Calculated properties

α-sodium tetrathioantimonate
functional: PBE
highest zone-centre mode frequency (LO/TO splitting included): 381 cm-1

platinum(IV) selenide (P$\bar{3}$m1)
functional: PBE+D3
remark: the same as without the splitting, since it is a metal in PBE+D3
highest zone-centre mode frequency (LO/TO splitting included): 217 cm-1

spinel LiO$_{4}$Ti$_{2}$ (Fd$\bar{3}$m)
functional: PBE
remark: the same as without the splitting, since it is a metal in PBE
highest zone-centre mode frequency (LO/TO splitting included): 615 cm-1

magnetite (ferrosoferric oxide) (Fd$\bar{3}$m)
functional: r²SCAN+D4
remark: the same as without the splitting, since it is a metal in r²SCAN+D4
highest zone-centre mode frequency (LO/TO splitting included): 650 cm-1